DFT results

| formula | space group | system | method | result |
|---|---|---|---|---|
| ScAu4Zn6 | P-6m2 | - | DFT (r2SCAN) | reflectance (450 nm) 70 %; reflectance (550 nm) 72 %; reflectance (633 nm) 74 %; reflectance (650 nm) 74 % |
| TaS$_{2}$ (tantalum(IV) sulfide) | R-3m, rhombohedral | under biaxial strain of -2.4% in the (0001) plane, other dimensions fixed | r2SCAN+D3(BJ) | lowest optical phonon at the zone centre (negative if imaginary) 236.3 cm⁻¹ |
| alpha-platinum(IV) oxide | P-3m1, trigonal | - | r2SCAN+rVV10 | isochoric specific heat at 298 K 0.227 J/(g K) |
| perovskite YRuO$_{3}$ | - | Ru_Y–Y_Ru double antisite, charge: 0 | DFT (r2SCAN) | energy to exchange two nearby atoms 2.85 eV |